Simulation summary

With GGA-PBEsol, we obtain for Nb2CSn MAX phase [P63/mmc] a unit cell volume (8 atoms) of 124.5 Å³.

With PET-OMAD-S+D3(BJ) (machine-learned potential), we obtain for ZrTiSe3S3 [Pm] a cell volume V of 152.2 Å³, a number of formula units Z of 1 and a volume per atom of 19.03 Å³.

Calculations on cubic Li3Bi with GGA-PBE yield a volume of the conventional unit cell (Z = 4) of 302.8 Å³ and a volume per atom of 18.93 Å³.

With GGA-PBEsol, we obtain for HfRh4Ag2Si [P4/mmm] a conventional cell volume (8 atoms) of 117.7 Å³.

Calculations on VHf2SeS5 [Cm] with r2SCAN+rVV10 yield a volume of the conventional unit cell of 386.5 Å³ and a number of formula units Z of 2.

With r²SCAN, we obtain for BaAg2SnTeS2Se [P1] a unit-cell volume (8 atoms) of 227.9 Å³.

Calculations on ScCuOTe [Pmm2] with GGA-PBE yield a volume of the unit cell (Z = 1) of 74.17 Å³.

Calculations on LiMgAuSb [F-43m] with r²SCAN yield a volume of the unit cell of 315.5 Å³ and a number of atoms in the cell of 16.

With r2SCAN+SOC, we obtain for Sc3Cu4Si2 [P-62m] a cell volume (9 atoms) of 138.6 Å³.

Calculations on Sc3MgAg4 [R-3m] with r²SCAN yield a unit cell volume (hexagonal axes) of 467.0 Å³, a number of atoms in the cell of 24 and a volume per atom of 19.46 Å³.

Calculations on Mg31Ru32AlP32 [Cm] with r²SCAN yield a unit cell volume of 2792 Å³ and a number of formula units Z of 2.

Calculations on Hf2Si [P-62m] with GGA-PBEsol yield a unit-cell volume (Z = 3) of 166.4 Å³.

Calculations on Ga3AlAs3Sb [Cm] with GGA-PBEsol yield a cell volume V of 390.8 Å³ and a number of formula units Z of 2.

Calculations on InGa3P4 [P-4m2] with SCAN yield a unit cell volume of 171.7 Å³ and a number of formula units Z of 1.

Calculations on HgZnS2 [P3m1] with GGA-PBEsol yield a unit-cell volume of 88.80 Å³ and a number of formula units Z of 1.

Calculations on BaFePdP2 [F222] with GGA-PBEsol yield a unit-cell volume of 380.4 Å³ and a number of formula units Z of 4.

With HSE, we obtain for tetragonal TiIr a unit cell volume (2 atoms) of 29.49 Å³ and a volume per atom of 14.75 Å³.

Calculations on LiYbCu2P2 [P-3m1] with r²SCAN yield a unit-cell volume (6 atoms) of 88.56 Å³.

With GGA-PBEsol, we obtain for Sc2Ru4GaSn [P4/mmm] a cell volume V (8 atoms) of 122.3 Å³ and a volume per atom of 15.29 Å³.

With r²SCAN, we obtain for NdInO3 [R3c] a unit cell volume (hexagonal axes, Z = 6) of 423.6 Å³ and a volume per atom of 14.12 Å³.

With vdW-DF, we obtain for NaGeAs [R3m] a unit-cell volume (hexagonal axes, Z = 3) of 233.1 Å³.

With GGA-PBEsol, we obtain for BaSrNiPtPb6 [Amm2] a cell volume V (Z = 2) of 558.9 Å³.

Calculations on Mn6AlSi [Pm-3] with SevenNet-l3i5 (machine-learned potential) yield a unit cell volume of 90.76 Å³, a number of atoms in the cell of 8 and a volume per atom of 11.35 Å³.

Calculations on Hf2VS2Se3Te [Cm] with HSE06+D3(BJ) yield a unit cell volume of 394.0 Å³ and a number of formula units Z of 2.

Calculations on Ti2S3Te [P3m1] with r2SCAN+rVV10 yield a unit-cell volume of 127.4 Å³ and a number of formula units Z of 1.

Calculations on Nb5VMo2 [C2] with GGA-PBEsol yield a volume of the unit cell (Z = 2) of 262.0 Å³ and a volume per atom of 16.38 Å³.

Calculations on ZrRhPdPt [Pmmm] with GGA-PBEsol yield a cell volume (Z = 1) of 61.80 Å³ and a volume per atom of 15.45 Å³.

With r²SCAN, we obtain for ordered Mg0.5Zn0.5Te [I-42d] a unit-cell volume (16 atoms) of 498.1 Å³ and a volume per atom of 31.13 Å³.

Calculations on Ga7AlP2Sb6 [R3m] with r²SCAN yield a unit cell volume (hexagonal axes, 48 atoms) of 1283 Å³.

Calculations on LiMnP2O7 [C2] with r2SCAN+U yield a unit cell volume (Z = 2) of 233.6 Å³.

With r²SCAN, we obtain for Ra3Pb(SO4)4 [Pm] a unit-cell volume of 357.8 Å³, a number of formula units Z of 1 and a volume per atom of 14.91 Å³.

Calculations on cinnabar-type HgSe [P3121] with GGA-PBEsol yield a conventional cell volume of 151.9 Å³ and a number of atoms in the cell of 6.